Calculated properties

We ran DFT-r2SCAN on As1 Pd1 Se1 (P213, no. 198) and found that its solar absorptance αs (flat surface) is 48 %, its localized surface plasmon resonance quality factor −ε1/ε2 at 633 nm is 0.00 and its reflectivity R(λ = 633 nm) is 46 %.